r2SCAN+U+rVV10 gives CrWCl6 (space group R3) a calculated smallest direct gap of 1.85 eV. phonons alone in PBEsol, at 300 K predicts that trigonal dihafnium sulfide (space group P-3m1, trigonal) has an electron mean free path at room temperature of 11.8 nm. PET-OMAD-S (machine-learned potential) predicts that tetragonal SrPbW2O8 (space group I-4, tetragonal) has a mean atomic volume of 15 Å³ per atom. PBE+D3(BJ) predicts that monoclinic HfTeS2 (space group P2_1/m, monoclinic) (remark: doubtful: the k-mesh, or the interpolation on it, may be too coarse) has an average DOS within approximately ±0.2 eV of the Fermi level of 0.069 states/eV per atom. PBE0 predicts that tetragonal B2AsSb (space group P-4m2, tetragonal) (under 4 GPa) has a calculated E_gap of 2.1 eV. DFT-PBE predicts that tetragonal InBN2 (space group P-4m2, tetragonal) has a B0 of 205 GPa. DFT-PBEsol predicts that rhombohedral MgCuO2 (space group R3m, rhombohedral) (remark: without LO-TO splitting) has a highest optical phonon frequency at Γ of 575 1/cm. DFT-r2SCAN gives TiNi6Si (space group P4/mmm) a mass density of 8.16 g cm⁻³, a cohesive energy per atom of 5.10 eV atom⁻¹ and a Fermi-level density of states of 0.31 per eV per atom.